Calculated properties

r2SCAN+rVV10 gives trigonal BaMg₂Sb₂ (barium magnesium antimonide) (#164) a total magnetic moment of 0.00 μB/formula unit.
r2SCAN predicts that HgAlSbTe (Pmm2) has a total magnetic moment of 0.00 μB/formula unit.
HSE06 gives cubic Mg₃ZnO₄ (magnesium zinc oxide) (#217) a total magnetic moment of 0.00 μB/formula unit.
r2SCAN predicts that monoclinic ScHf₆N₉ (scandium hafnium nitride) (#12) has a total magnetic moment of 0.00 μB/formula unit.
r2SCAN+rVV10 predicts that Ti2Te3 (P21/m) has a total magnetic moment of 1.99 μB/formula unit.
r2SCAN predicts that tetragonal Fe₅Te₄ (iron telluride) (#99) has a total magnetic moment of 0.00 μB/formula unit.
r2SCAN gives trigonal Bi₂SnO₆ (bismuth tin oxide) (#149) a total magnetic moment of 0.00 μB/formula unit.
r2SCAN gives tetragonal HfMnPd₆ intermetallic (#123) (remark: another spin order may be lower) a total magnetic moment of 4.54 μB/formula unit.